[HSE06 hybrid DFT] tetragonal Pb4Ga4GeS12 (space group P-421c, no. 114), (001) biaxial strain, ε = +3.6% (remark: without LO-TO splitting): highest zone-center phonon = 391 cm⁻¹
[r2SCAN meta-GGA] AcNpO5 (space group Immm): electron density of states mass = 39 m_e, effective density of conduction states at 300 K = 6e+21 per cm³, distance to the next conduction band = 0.41 eV, hole mass = 1.5 m_e, hole density of states mass = 2.2 m_e, effective density of valence states at 300 K = 8.1e+19 per cm³
[r²SCAN+rVV10] Bi2AuSe2 (space group P21/m): plasma frequency = 2.23 eV, rms Fermi velocity = 5.16 ×10⁵ m/s, resistivity times mean free path = 55.4 ×10⁻¹⁶ Ω m², lowest plasma frequency = 1.29 eV, highest plasma frequency = 3.36 eV, resistivity times mean free path along best axis = 25.1 ×10⁻¹⁶ Ω m²
[RPA@r²SCAN] HfPt2P2 (space group P-3m1): formation energy = -0.65 eV per atom
[DFT-LDA] monoclinic TlAuCdS2 (space group P2/c, no. 13): bulk modulus = 38 GPa
[r2SCAN meta-GGA] orthorhombic Rh5Ga2As (space group Pbam, no. 55), (010) facet, terminated by a half layer of RhAs, with Rh beneath: surface energy = 1.86 J/m²
[r²SCAN+rVV10] RaInP (space group Pnma): electrons per atom (filled shells, In 5s) = 1.2, band centre from the Fermi level (filled shells, In 5s) = -6.29 eV, electrons per atom (filled shells, In 5p) = 2.1, electrons per atom (filled shells, P 3p) = 4.4, band centre from the Fermi level (filled shells, P 3p) = -2.53 eV
[HSE06+D3] monoclinic In5GaSe3S3 (space group Cm, no. 8), two-dimensional (2D) nanosheet, 1L: cleavage energy = 0.18 J/m²
[r2SCAN meta-GGA] hexagonal Nb2CoGa3 (space group P63/mmc, no. 194): shear modulus = 105 GPa, Young's modulus = 262 GPa
[r²SCAN with HSE06 band edges] alpha-Zn2V2O7 (space group C2/c), Si on V's site: zero phonon line (electron capture at charge 0) = 2.85 eV, relaxation energy (electron capture at charge 0) = 0.69 eV, mean phonon energy (electron capture at charge 0) = 75 meV, emission peak if radiative (electron capture at charge 0) = 2.16 eV
[r2SCAN meta-GGA] SrEuAu2P2 (space group P-3m1): formation energy = -1.06 eV per atom
[r²SCAN-L] hexagonal Hf6RhPb2 (space group P-62m, no. 189): calculated band gap = 0.00 eV